DFT results

- amorphous As11Ge46S12Se31: r2SCAN+rVV10 (remark: a learned potential made the glass) average Born effective charge of As -0.48 e, average Born effective charge of Ge 2.01 e, average Born effective charge of S -2.34 e, average Born effective charge of Se -1.94 e
- Ga4BSb5 (R3m, No. 160), lattice fixed to that of Al4BSb5: r2SCAN meta-GGA DOS within ~0.2 eV of E_F 0.029 states/eV per atom
- CsCl-type AlRu: r2SCAN meta-GGA E_form -0.71 eV/atom; vs experiment: formation enthalpy = -120 kJ/mol
- monoclinic arsenic telluride (001) with a cubic titanium nitride (100) overlayer: r2SCAN+rVV10 minimum interfacial distance 2.64 angstrom, interfacial dipole shift -1.80 eV
- PuRh2Na3S6 (C2/m, No. 12): r2SCAN meta-GGA Rh–S nearest-neighbor distance 2.43 angstrom, Na–S nearest-neighbor distance 2.71 angstrom, Pu–S nearest-neighbor distance 2.72 angstrom
- (H3O)(H2)Cl·2H2O (Cc): r2SCAN+rVV10 computed minimum vertical gap between the valence and conduction bands 6.75 eV
- AlSc3O6 (Cmc2_1, No. 36), absolute temperature 600 K: r2SCAN meta-GGA lattice thermal conductivity κ_L 2.8 W/(m K), isotope-pure lattice thermal conductivity (LTC) 2.8 W/(m K), lattice thermal conductivity κ_L for 100 nm grains 2.6 W/(m K), lattice heat diffusivity 0.82 mm²/s, volumetric heat capacity at constant volume 3.48 MJ/(m³ K), anharmonic phonon line width in % of frequency (heat-capacity-weighted average) 5.1
- AlPtTi2 (P4/mmm, No. 123): r2SCAN meta-GGA magnetic moment 0.00 μ_B/atom
- SnZnCaAs2 (Cmc2_1, No. 36): r2SCAN meta-GGA zz component of the Ca electric-field-gradient tensor in its principal axis system 0.93 ×10²¹ V/m², quadrupole asymmetry parameter for calcium 0.24, magnitude of the Ca quadrupole coupling constant 0.917 MHz, Ca NQR frequency ν_NQR (highest line) 0.195 MHz, zz component of the Zn electric-field-gradient tensor in its principal axis system 3.81 ×10²¹ V/m², quadrupole asymmetry parameter for zinc 0.41
- Ta3V3C (Fd-3m): r2SCAN meta-GGA modulus of rigidity 100 GPa, Young modulus 262 GPa, Poisson ratio (ν) 0.31, crystal density 11.8 g cm⁻³, bulk modulus B 230 GPa, elastic anisotropy index Aᵁ 0.05
- Zn3BeSeTe3 (Cm, No. 8): vdW-DF3-opt1 E_form -0.43 eV/atom
- BiCsS2 (R3m, No. 160): DFT (PBEsol) lowest optical-branch frequency at the BZ center (negative for an imaginary mode) 44.38 cm^-1, average electronic part of the relative permittivity 7.913, directionally averaged long-wavelength refractive index 2.813
- Ba5(AsO4)2(SO4)S (Pm): r2SCAN meta-GGA S–O nearest-neighbor distance 1.48 angstrom, As–O nearest-neighbor distance 1.69 angstrom, Ba–O nearest-neighbor distance 2.66 angstrom, Ba–S nearest-neighbor distance 3.11 angstrom
- W2C (I4/mcm, No. 140): r2SCAN meta-GGA crystal density 17.66 g cm⁻³, E_compound − E_competing phases 541 meV per atom, energy of cohesion 7.43 eV/atom, N(E_F) 0.48 per eV per atom; vs experiment: W2C (hexagonal close-packed, P63/mmc): density = 17.2 g/cm³ (directly measured density); W2C (hexagonal): cohesive energy = 8.44 eV per atom (atomization energy from thermochemical data at 298 K)
- PuCuBr6 (C2/m, No. 12): r2SCAN+rVV10 shifted to the HSE06 gap real part of the refractive index for E ∥ b at 589 nm 2.41, index of refraction at 589 nm for light polarized 56° from the c-axis 2.63, n (λ = 589 nm, E at 34° to a) 3.17
- TlK3P2O7 (C222_1, No. 20): r2SCAN meta-GGA number of 3p electrons per phosphorus atom in filled states 1.1, centre of gravity of the occupied P 3p states with respect to the top of the valence band -5.06 eV, number of 2p electrons per oxygen atom in filled states 5.1, centre of gravity of the occupied O 2p states with respect to the top of the valence band -2.73 eV